Computed values

According to DFT (r2SCAN), Mn11Pd21 (P4/mmm) has a bulk modulus of 152 GPa.
In the lab, HfN (Fm-3m) shows a bulk modulus of 260 GPa. At the revTPSS level, rock-salt HfN (Fm-3m) shows a bulk modulus of 286 GPa.
At the DFT-PBEsol level, Co6FeV (P-6m2) (remark: doubtful) shows a bulk modulus of 153 GPa.
According to DFT (r2SCAN), WNbAlMgN4 (P3m1) has a bulk modulus of 260 GPa.
According to DFT-PBEsol, LuSi2NbO8 (I-4m2) has a bulk modulus of 214 GPa.
According to r²SCAN+rVV10, C12H14N2O10U (P-1) has a bulk modulus of 13 GPa.
According to r²SCAN+U, K2CoWO10P2 (P4_12_12) has a bulk modulus of 77 GPa.
According to DFT (r2SCAN), Ru3Y5 (P4/mmm) has a bulk modulus of 69 GPa.